At the r2SCAN, quasi-harmonic to first order, at constant pressure, with the electrons' part, if any level, Ca2Ge3O8 (C2/m) shows a heat capacity at constant pressure at 300 K by r2SCAN of 240 J/(mol K).